{"compound": "LaRhNiSnSb(100) surface", "space_group": "P4/nmm", "system": "6.6 Å thin film", "method": "PBEsol+DMFT", "electronic specific heat coefficient C_el/T [mJ/(mol K²)]": 9.680}
{"compound": "Sr2CdC3N6", "space_group": "C2/m", "method": "DFT (PBEsol)", "average ε_∞": 3.635, "mean coefficient of linear thermal expansion at room temperature [×10⁻⁶ K⁻¹]": 9.393, "Grüneisen coefficient at a temperature of 300 K": 0.996, "constant-pressure heat capacity (Cp) at room temperature [J/(mol K)]": 212.9, "entropy at 298.15 K [J/(mol K)]": 262.2, "polarization-averaged long-wavelength refractive index": 1.907}
{"compound": "AgZn3AuO5", "space_group": "Cm", "method": "r2SCAN, harmonic, at constant volume", "C_V(298 K) from r2SCAN harmonic phonons [J/(mol K)]": 200}
{"compound": "Li18ZnNi3Mn4(CO3)8F18", "space_group": "P-1", "method": "a learned potential, quasi-harmonic to first order, at constant pressure, without any electrons' part, on a structure that the potential relaxed and DFT didn't", "heat capacity at constant pressure at 300 K by a learned potential [J/(mol K)]": 1353}
{"compound": "Zr2TiNiPd3As4", "space_group": "Pm", "method": "r2SCAN meta-GGA", "distance to the convex hull [meV atom⁻¹]": 28, "atomisation energy per atom [eV atom⁻¹]": 4.89, "DOS(E_F) [per eV per atom]": 0.14, "bare Sommerfeld coefficient [mJ/(mol K²)]": 3.6, "density [g/cm³]": 7.93}
{"compound": "La3Cu", "space_group": "Pnma", "method": "r2SCAN meta-GGA", "distance to the convex hull [meV atom⁻¹]": 21, "atomisation energy per atom [eV atom⁻¹]": 3.99, "DOS(E_F) [per eV per atom]": 0.89, "bare Sommerfeld coefficient [mJ/(mol K²)]": 8.40, "density [g/cm³]": 6.24}
{"compound": "PdSn2", "space_group": "Fm-3m", "method": "PET-OMAD-S (machine-learned potential)", "minimum optical phonon frequency ω_min at the Γ point (imaginary modes negative) [cm-1]": 129.7, "mean coefficient of linear thermal expansion at room temperature [×10⁻⁶ K⁻¹]": 13.86, "Grüneisen coefficient at a temperature of 300 K": 2.004, "constant-pressure heat capacity (Cp) at room temperature [J/(mol K)]": 74.82, "entropy at 298.15 K [J/(mol K)]": 131.61}
{"compound": "Co8Ga", "space_group": "I4/mmm", "system": "(001) surface, 5.2 Å film", "method": "PBEsol+DMFT", "electronic specific heat coefficient C_el/T [mJ/(mol K²)]": 270.18}
{"compound": "WMnP", "space_group": "P21/m", "method": "r2SCAN meta-GGA", "distance to the convex hull [meV atom⁻¹]": 127, "atomisation energy per atom [eV atom⁻¹]": 5.15, "DOS(E_F) [per eV per atom]": 0.61, "bare Sommerfeld coefficient [mJ/(mol K²)]": 4.29, "density [g/cm³]": 11.9, "SOC-corrected formation energy [eV atom⁻¹]": -0.273}
{"compound": "Bi2AuO5", "space_group": "P4/ncc", "method": "r2SCAN meta-GGA", "distance to the convex hull [meV atom⁻¹]": 27, "atomisation energy per atom [eV atom⁻¹]": 3.65, "DOS(E_F) [per eV per atom]": 0.44, "bare Sommerfeld coefficient [mJ/(mol K²)]": 8.24, "density [g/cm³]": 10.65, "SOC-corrected formation energy [eV atom⁻¹]": -0.763}
{"compound": "Ti6In2N", "space_group": "P4/mmm", "method": "r2SCAN meta-GGA", "distance to the convex hull [meV atom⁻¹]": 34, "atomisation energy per atom [eV atom⁻¹]": 4.82, "DOS(E_F) [per eV per atom]": 0.69, "bare Sommerfeld coefficient [mJ/(mol K²)]": 14.58, "density [g/cm³]": 5.98}
{"compound": "HfAu4Zn3", "space_group": "P4/mmm", "method": "r2SCAN meta-GGA", "distance to the convex hull [meV atom⁻¹]": 51, "atomisation energy per atom [eV atom⁻¹]": 3.36, "DOS(E_F) [per eV per atom]": 0.37, "bare Sommerfeld coefficient [mJ/(mol K²)]": 7.04, "density [g/cm³]": 14.46, "SOC-corrected formation energy [eV atom⁻¹]": -0.319}